1. CaZr2Ru2 [I4/mmm]: r2SCAN-L unit cell volume 222.6 Å³, number of atoms in the cell 10
2. orthorhombic Sr3AlAs3 [Cmce]: r2SCAN meta-GGA unit cell volume (Z = 8) 1612 Å³, volume per atom 28.78 Å³
3. rhombohedral NbCo3Si4 [R3]: HSE06 hybrid DFT unit cell volume (hexagonal axes, Z = 3) 291.3 Å³, volume per atom 12.14 Å³
4. tetragonal Ti3Cu4 [I4/mmm]: GAM unit cell volume 202.6 Å³, number of atoms in the cell 14
5. rhombohedral CaOsF6 [R-3m]: r2SCAN meta-GGA unit cell volume (hexagonal axes, 24 atoms) 300.5 Å³
6. monoclinic InGa4Al3SbAs7 [Pm]: DFT (PBEsol) unit cell volume 385.8 Å³, number of formula units Z 1
7. cinnabar CdTe [P3121]: Stillinger-Weber (force field) unit cell volume (Z = 3) 195.0 Å³, volume per atom 32.50 Å³
8. cubic indium(II) telluride (InTe) [Fm-3m]: DFT-LDA unit cell volume (8 atoms) 227.4 Å³
9. B2 ruthenium monoaluminide: optB86b-vdW unit cell volume (Z = 1) 26.72 Å³
10. tetragonal YTa4Mn5 [P4/mmm]: DFT (PBEsol) unit cell volume 146.9 Å³, number of formula units Z 1
11. monoclinic Co2SO4F2 [C2/c]: PBE+U unit cell volume (Z = 4) 396.0 Å³
12. FeI2 [P-3m1]: MS2 unit cell volume 89.01 Å³, number of atoms in the cell 3, volume per atom 29.67 Å³
13. MgGeAs2 [I-42d]: r2SCANh unit cell volume 391.7 Å³, number of formula units Z 4
14. Cu2RhAl3 [P4/mmm]: r2SCAN meta-GGA unit cell volume 78.22 Å³, number of atoms in the cell 6
15. tetragonal Mo2MnFe [P4/mmm]: MACE-MPA-0 (machine-learned potential) unit cell volume (Z = 1) 53.51 Å³
16. cubic MnFeAgGe [F-43m]: DFT (PBEsol) unit cell volume 218.4 Å³, number of atoms in the cell 16, volume per atom 13.65 Å³